First-principles data

orthorhombic NiY4Sb4 (space group Immm, no. 71) / r²SCAN / volume of the conventional unit cell (Z = 4) 976.0 Å³
monoclinic Al6PSb4As (space group Pm, no. 6) / PET-OMat-S (machine-learned potential) / volume of the unit cell (12 atoms) 327.8 Å³ / volume per atom 27.32 Å³
cubic CuRh2Ta (space group Fm-3m, no. 225) / DFT-LDA / unit cell volume 218.8 Å³ / number of atoms in the cell 16
tetragonal HgTl2F4 (space group I4/mmm, no. 139) / HSE / unit cell volume 290.8 Å³ / number of formula units Z 2
monoclinic TlLiSSe (space group Cc, no. 9) / HSE / volume of the unit cell (16 atoms) 406.3 Å³
HfTiNi2Cu2Al2 (space group P-4m2) / r²SCAN / cell volume 108.3 Å³ / number of atoms in the cell 8
CsLiCeS3 (space group P21/m) / r²SCAN+rVV10 / unit cell volume 342.1 Å³ / number of formula units Z 2
triclinic LuRb3BrCl5 (space group P1, no. 1) / GGA-PBEsol / unit cell volume (Z = 1) 343.4 Å³
SnPbGe2Si2 (space group P1) / vdW-DF-C09 / unit-cell volume (6 atoms) 160.2 Å³
corundum-type Ta2Mg4O9 / r²SCAN / unit-cell volume 321.9 Å³ / number of formula units Z 2 / volume per atom 10.73 Å³
tetragonal HgMn2Si (space group P4/mmm, no. 123) / PET-OMat-S (machine-learned potential) / cell volume (Z = 1) 56.92 Å³
orthorhombic Pd3PtMo2 (space group Pmm2, no. 25) / PET-OMAD-S (machine-learned potential) / unit cell volume (Z = 1) 87.68 Å³